BaEuCd2 (Fm-3m) by GGA-PBE => total spin moment 0.00 μB per formula unit